Simulation summary

Q: What does r²SCAN give for ordered CdSiP0.5As1.5 [C2]?
A: The unit cell volume (16 atoms) is 372.1 Å³.